Q: What does PET-OMat-S (machine-learned potential) give for YInN2 (space group P-3m1, trigonal)?
A: The volume of the conventional unit cell (Z = 3) is 166.7 Å³ and the volume per atom is 13.89 Å³.

Q: What does r²SCAN give for silver(II) fluoride (space group Cmce, orthorhombic)?
A: The volume of the conventional unit cell is 167.9 Å³ and the number of formula units Z is 4.

Task: estimate the HSE result for Ca2PF (space group Pnma, orthorhombic).
Answer: volume of the unit cell (Z = 4) 335.7 Å³

Task: estimate the r²SCAN+rVV10 result for tin telluride (space group Cmcm, orthorhombic).
Answer: conventional cell volume (Z = 4) 253.4 Å³ and volume per atom 31.68 Å³

Task: estimate the r²SCANh result for Ca2Be19N14 (space group P1, triclinic).
Answer: unit cell volume (Z = 1) 257.6 Å³

Q: What does r²SCAN give for BaCoGaN2 (space group P-1, triclinic)?
A: The unit cell volume is 174.8 Å³ and the number of formula units Z is 2.

Q: What does HSE give for PtAl2SnO6 (space group R3, rhombohedral)?
A: The cell volume V (hexagonal axes) is 310.3 Å³ and the number of formula units Z is 3.

Q: What does MACE-MPA-0 (machine-learned potential) give for SrCaMg2Co2Ga4 (space group P4/mmm)?
A: The volume of the conventional unit cell is 208.2 Å³ and the number of atoms in the cell is 10.